r²SCAN predicts that SrRuSi2 (P21/m) has a formation energy relative to the convex hull of 18 meV/atom, a cohesive energy per atom of 4.98 eV/atom, an electronic density of states at the Fermi level N(E_F) of 0.38 per eV per atom, a Sommerfeld parameter γ from the bare DOS at E_F of 3.60 mJ/(mol K²) and a crystallographic density D_x of 5.28 g/cm^3.

r²SCAN+rVV10 gives Sr2RhAs2 (C2/m) a formation energy relative to the convex hull of 106 meV/atom, a cohesive energy per atom of 4.19 eV/atom, an electronic density of states at the Fermi level N(E_F) of 0.53 per eV per atom, a Sommerfeld parameter γ from the bare DOS at E_F of 6.20 mJ/(mol K²) and a crystallographic density D_x of 5.78 g/cm^3.

r²SCAN+rVV10 predicts that BaPt2P (I41/amd) has a formation energy relative to the convex hull of 22 meV/atom, a cohesive energy per atom of 5.49 eV/atom, an electronic density of states at the Fermi level N(E_F) of 0.30 per eV per atom, a Sommerfeld parameter γ from the bare DOS at E_F of 2.88 mJ/(mol K²), a crystallographic density D_x of 8.97 g/cm^3 and an E_form (SOC) of -0.953 eV/atom.

r²SCAN predicts that Rh4ZnGa3 (Pmmm) has a formation energy relative to the convex hull of 8 meV/atom, a cohesive energy per atom of 4.69 eV/atom, an electronic density of states at the Fermi level N(E_F) of 0.18 per eV per atom, a Sommerfeld parameter γ from the bare DOS at E_F of 3.36 mJ/(mol K²) and a crystallographic density D_x of 10.61 g/cm^3.

r²SCAN gives CaAu2Al3 (C2/m) a formation energy relative to the convex hull of 23 meV/atom, a cohesive energy per atom of 3.90 eV/atom, an electronic density of states at the Fermi level N(E_F) of 0.35 per eV per atom, a Sommerfeld parameter γ from the bare DOS at E_F of 4.98 mJ/(mol K²), a crystallographic density D_x of 7.35 g/cm^3 and an E_form (SOC) of -0.644 eV/atom.

r²SCAN predicts that Mo2NiPt (Pmmn) has a formation energy relative to the convex hull of 19 meV/atom, a cohesive energy per atom of 5.57 eV/atom, an electronic density of states at the Fermi level N(E_F) of 0.78 per eV per atom, a Sommerfeld parameter γ from the bare DOS at E_F of 7.40 mJ/(mol K²), a crystallographic density D_x of 13.15 g/cm^3 and an E_form (SOC) of -0.174 eV/atom.

r²SCAN+rVV10 predicts that Y5SnBi4 (I4/m) has a formation energy relative to the convex hull of 47 meV/atom, a cohesive energy per atom of 4.58 eV/atom, an electronic density of states at the Fermi level N(E_F) of 0.30 per eV per atom, a Sommerfeld parameter γ from the bare DOS at E_F of 7.1 mJ/(mol K²), a crystallographic density D_x of 7.53 g/cm^3 and an E_form (SOC) of -1.041 eV/atom.

r²SCAN gives Ca2YMg6 (P6/mmm) a formation energy relative to the convex hull of 80 meV/atom, a cohesive energy per atom of 2.10 eV/atom, an electronic density of states at the Fermi level N(E_F) of 0.78 per eV per atom, a Sommerfeld parameter γ from the bare DOS at E_F of 16.65 mJ/(mol K²) and a crystallographic density D_x of 2.07 g/cm^3.

r²SCAN predicts that ScHfRhPd (F-43m) has a formation energy relative to the convex hull of 70 meV/atom, a cohesive energy per atom of 5.84 eV/atom, an electronic density of states at the Fermi level N(E_F) of 0.71 per eV per atom, a Sommerfeld parameter γ from the bare DOS at E_F of 6.72 mJ/(mol K²), a crystallographic density D_x of 10.29 g/cm^3 and an E_form (SOC) of -0.860 eV/atom.

r²SCAN predicts that Mg3IrPt2 (Cmmm) has a formation energy relative to the convex hull of 18 meV/atom, a cohesive energy per atom of 4.66 eV/atom, an electronic density of states at the Fermi level N(E_F) of 0.20 per eV per atom, a Sommerfeld parameter γ from the bare DOS at E_F of 2.88 mJ/(mol K²), a crystallographic density D_x of 12.01 g/cm^3 and an E_form (SOC) of -0.687 eV/atom.

r²SCAN predicts that VZn (P4/mmm) has a formation energy relative to the convex hull of 0.0 meV/atom, a cohesive energy per atom of 3.22 eV/atom, an electronic density of states at the Fermi level N(E_F) of 0.49 per eV per atom, a Sommerfeld parameter γ from the bare DOS at E_F of 2.32 mJ/(mol K²) and a crystallographic density D_x of 6.99 g/cm^3.

r²SCAN predicts that Sr2Pt6SiAs (R-3m) has a formation energy relative to the convex hull of 84 meV/atom, a cohesive energy per atom of 5.33 eV/atom, an electronic density of states at the Fermi level N(E_F) of 0.34 per eV per atom, a Sommerfeld parameter γ from the bare DOS at E_F of 8.1 mJ/(mol K²), a crystallographic density D_x of 11.73 g/cm^3 and an E_form (SOC) of -0.762 eV/atom.